1. Y2AsS (R-3m, no. 166): DFT-r2SCAN resistivity at 300 K (a) 18 μΩ cm, resistivity at 300 K (c) 16 μΩ cm
2. NiHo2Ge6 (Amm2, no. 38): DFT-r2SCAN resistivity at 300 K (a) 35 μΩ cm, resistivity at 300 K (b) 27 μΩ cm, resistivity at 300 K (c) 100 μΩ cm
3. Ag2SmSi2 (I4/mmm, no. 139): DFT-r2SCAN resistivity at 300 K (a) 12 μΩ cm, resistivity at 300 K (c) 13 μΩ cm
4. ZnRh5Sc2B2 (P4/mbm, no. 127): DFT-r2SCAN resistivity at 300 K (a) 42 μΩ cm, resistivity at 300 K (c) 27 μΩ cm